{"formula": "MnFeNiO4", "sg": "Imma", "xc": "CHGNet 0.3.0 (machine-learned potential)", "volume of the unit cell (28 atoms) [Å³]": 304.8, "volume per atom [Å³]": 10.88}
{"formula": "C20H10N4O2", "sg": "P-1", "xc": "r²SCAN+D3(BJ)", "cell volume [Å³]": 354.2, "number of formula units Z": 1, "volume per atom [Å³]": 9.838}
{"formula": "Pb4Te2SeS", "sg": "P2/m", "xc": "r²SCAN+rVV10", "unit-cell volume (8 atoms) [Å³]": 245.6, "volume per atom [Å³]": 30.70}
{"formula": "h-BN-type magnesium monoxide", "xc": "DFT-PBEsol", "volume of the unit cell [Å³]": 44.39, "number of formula units Z": 2, "volume per atom [Å³]": 11.10}
{"formula": "Sr2Cd4AlInSi2", "sg": "No. 5", "xc": "HSE12", "cell volume [Å³]": 480.1, "number of formula units Z": 2, "volume per atom [Å³]": 24.01}
{"formula": "Al2S2Se", "sg": "I41md", "xc": "PET-MAD-S 1.6 (machine-learned potential)", "unit cell volume (Z = 4) [Å³]": 491.8}
{"formula": "Ba3Cu2Cd2As4", "sg": "No. 164", "xc": "DFT-HSE06", "unit cell volume [Å³]": 290.5, "number of formula units Z": 1}
{"formula": "zircon (ZrSiO4)", "xc": "DFT-HSE06", "unit cell volume (Z = 4) [Å³]": 261.4}
{"formula": "Y2CoAl8", "sg": "No. 123", "xc": "DFT-PBE", "volume of the unit cell [Å³]": 198.6, "number of atoms in the cell": 11, "volume per atom [Å³]": 18.06}
{"formula": "Zn4SSe3", "sg": "No. 156", "xc": "DFT-HSE06", "unit-cell volume [Å³]": 178.9, "number of formula units Z": 1}
{"formula": "AgAuV2S4", "sg": "No. 164", "xc": "DFT-r2SCAN", "volume of the conventional unit cell [Å³]": 138.6, "number of atoms in the cell": 8, "volume per atom [Å³]": 17.32}
{"formula": "Ta2NbSi6", "sg": "No. 21", "xc": "PET-MAD-S 1.6 (machine-learned potential)", "unit cell volume [Å³]": 257.7, "number of atoms in the cell": 18}